V3IrNi3Si5 (R3m, rhombohedral) was studied in PBEsol, where its cell volume V (hexagonal axes, Z = 3) equals 497.1 Å³.
Within rev-vdW-DF2, GeBi2Sb2Se7 (P-3m1, trigonal) is found to have a cell volume V of 325.2 Å³, a number of formula units Z of 1 and a volume per atom of 27.10 Å³.
PdRuNi2Ge2Si2 (Pm) was studied in PBE, where its cell volume V equals 223.4 Å³ and its number of atoms in the cell equals 16.
Within r2SCAN, CuGe2As3 (Cc, monoclinic) is found to have a cell volume V (Z = 4) of 527.0 Å³.
InP (R-3m) was studied in LDA, where its cell volume V (hexagonal axes) equals 298.2 Å³ and its number of atoms in the cell equals 12.
Within r2SCAN, Cu7Se4 (Pnma, orthorhombic) is found to have a cell volume V (Z = 4) of 759.4 Å³.
Within PET-OMat-S (machine-learned potential), ScPb2NbO6 (P4/mmm) is found to have a cell volume V (Z = 1) of 138.9 Å³.
Ba3Al2Ge2 (Immm, orthorhombic) was studied in PBEsol, where its cell volume V (14 atoms) equals 434.3 Å³ and its volume per atom equals 31.02 Å³.
Within LDA, Zn3As2 (P42/nmc, tetragonal) is found to have a cell volume V (40 atoms) of 777.0 Å³.
TiNbSb (P4/nmm, tetragonal) was studied in SCAN+rVV10, where its cell volume V equals 110.3 Å³ and its number of atoms in the cell equals 6.
Within PET-MAD-S 1.6 (machine-learned potential), Na2ZnSnS4 (I-42m, tetragonal) is found to have a cell volume V (Z = 2) of 397.0 Å³.
Hf5Ti2B2 (Cmc21, orthorhombic) was studied in r2SCAN, where its cell volume V (Z = 4) equals 613.4 Å³.